Calculated properties

Ca2CdWO6 (R3)
functional: CHGNet 0.3.0+D3(BJ) (machine-learned potential)
cell volume (hexagonal axes, Z = 3): 402.2 Å³
volume per atom: 13.41 Å³

Na2Al2O(BO3)2 (P-31c)
functional: DFT (r2SCAN)
conventional cell volume: 305.5 Å³
number of atoms in the cell: 26
volume per atom: 11.75 Å³

B2 TiAu (Pm-3m)
functional: RPBE
conventional cell volume (2 atoms): 36.12 Å³

Zr3TiZn2N2 (Pm)
functional: optPBE-vdW
unit cell volume (8 atoms): 124.4 Å³
volume per atom: 15.55 Å³

cadmium chloride (R-3m)
functional: PET-OMat-S+D3(BJ) (machine-learned potential)
unit cell volume (hexagonal axes): 226.7 Å³
number of formula units Z: 3
volume per atom: 25.19 Å³

RbKGeF6 (P312)
functional: PBE0
unit-cell volume (9 atoms): 177.7 Å³

zincite (zinc oxide)
functional: DFT (PBEsol)
unit cell volume: 47.23 Å³
number of atoms in the cell: 4

lead metasilicate (R3m)
functional: DFT (r2SCAN)
cell volume (hexagonal axes): 809.5 Å³
number of atoms in the cell: 45
volume per atom: 17.99 Å³

CaRhH3 (Pm-3m)
functional: DFT (PBEsol)
volume of the unit cell (5 atoms): 47.25 Å³

TlGeBrI2 (Cm)
functional: MACE-MPA-0 (machine-learned potential)
volume of the conventional unit cell (Z = 2): 434.0 Å³

InSiCN (P3m1)
functional: DFT (PBEsol)
volume of the conventional unit cell: 50.18 Å³
number of atoms in the cell: 4

Ga2SeS2 (Cc)
functional: DFT (r2SCAN)
cell volume: 466.0 Å³
number of formula units Z: 4

AgAlTiS4 (C2)
functional: DFT (PBEsol)
unit cell volume (42 atoms): 925.6 Å³

Pd2Ga3 (P-3m1)
functional: PET-OMat-S (machine-learned potential)
conventional cell volume: 85.00 Å³
number of atoms in the cell: 5
volume per atom: 17.00 Å³

PNO5 (Cc)
functional: HSE06+D3
volume of the conventional unit cell (Z = 4): 385.6 Å³
volume per atom: 13.77 Å³

Ca4MgTeS4 (Immm)
functional: DFT (r2SCAN)
volume of the conventional unit cell (20 atoms): 476.7 Å³
volume per atom: 23.84 Å³

KNa2Au3SbP (R3m)
functional: r2SCAN+rVV10
cell volume V (hexagonal axes): 583.8 Å³
number of formula units Z: 3
volume per atom: 24.33 Å³

Li2CdGeS4 (Pmn21)
functional: PBE+D3
volume of the conventional unit cell: 330.9 Å³
number of formula units Z: 2

ScRuRhGa (F-43m)
functional: PET-OMat-S (machine-learned potential)
volume of the conventional unit cell: 242.8 Å³
number of formula units Z: 4

In2GaN2As (Imm2)
functional: PET-OMAD-S (machine-learned potential)
unit-cell volume: 210.1 Å³
number of atoms in the cell: 12

gunningite (ZnSO4·H2O)
functional: DFT (r2SCAN)
cell volume: 354.2 Å³
number of atoms in the cell: 36
volume per atom: 9.840 Å³

niobium (Im-3m)
functional: PET-OMAD-S (machine-learned potential)
unit cell volume: 35.09 Å³
number of atoms in the cell: 2

NaBaVF6 (P312)
functional: r2SCAN+U
unit-cell volume (Z = 1): 147.6 Å³

GdY5Ag4Al2 (I4/mmm)
functional: hybrid DFT (HSE06)
cell volume (Z = 2): 578.7 Å³

BAl3P3As (Pmm2)
functional: GFN1-xTB (tight binding)
unit cell volume (8 atoms): 152.1 Å³
volume per atom: 19.01 Å³

ZrNb2V3N6 (P3m1)
functional: RPBE
conventional cell volume: 122.2 Å³
number of atoms in the cell: 12

Sc4AuAg2Al (R-3m)
functional: hybrid DFT (HSE06)
unit cell volume (hexagonal axes, Z = 3): 477.4 Å³

Na2Mn3Cl8 (R-3m)
functional: r2SCAN+U
volume of the unit cell (hexagonal axes, Z = 3): 945.0 Å³

orthorhombic barium titanate
functional: DFT (PBE)
cell volume V (10 atoms): 136.9 Å³
volume per atom: 13.69 Å³

GeTiO4 (P2_1/c)
functional: DFT (r2SCAN)
volume of the conventional unit cell: 118.4 Å³
number of atoms in the cell: 12
volume per atom: 9.864 Å³

LiCaGa (Pnma)
functional: DFT (r2SCAN)
unit-cell volume (Z = 4): 264.1 Å³

RbAu3O2 (P-3m1)
functional: DFT (PBE)
volume of the unit cell: 162.9 Å³
number of formula units Z: 1
volume per atom: 27.15 Å³